{"compound": "Al17Mo4S32", "space_group": "R3m", "method": "r²SCAN", "mass density [g/cm³]": 3.21, "signed distance to the hull of all other phases (positive above) [meV/atom]": 9, "cohesive energy (E_coh) [eV per atom]": 4.53}
{"compound": "CuFeCr4S8", "space_group": "F-43m", "method": "GGA-PBE", "mass density [g/cm³]": 4.02, "signed distance to the hull of all other phases (positive above) [meV/atom]": 1, "cohesive energy (E_coh) [eV per atom]": 4.19, "density of states at the Fermi energy [per eV per atom]": 0.11}
{"compound": "marshite (CuI)", "method": "r²SCAN", "mass density [g/cm³]": 5.79, "signed distance to the hull of all other phases (positive above) [meV/atom]": 22, "cohesive energy (E_coh) [eV per atom]": 2.77, "expt.": "density = 5.63 g/cm³ (marshite), cohesive energy = 2.66 eV per atom (heats of formation)"}
{"compound": "Sc2Rh3Ge", "space_group": "P6_3/mmc", "method": "r²SCAN", "mass density [g/cm³]": 8.09, "signed distance to the hull of all other phases (positive above) [meV/atom]": 66, "cohesive energy (E_coh) [eV per atom]": 5.62, "density of states at the Fermi energy [per eV per atom]": 0.59}